* trigonal HfVI6 [#162]: r2SCAN+U+rVV10 bulk modulus 13 GPa
* monoclinic CaCu2ZrO4 (1 2 -1) surface [#13]: DFT (r2SCAN) surface energy 0.81 J/m2